First-principles data

crystal, symmetry, method, m_e* at 9° from the ab-plane normal [mₑ], electron m* at 9° relative to the a axis [mₑ], electron effective mass along b [mₑ]
K₃Er₂BiTe₆, No. 12, r²SCAN+rVV10, 0.69, 1.2, 1.4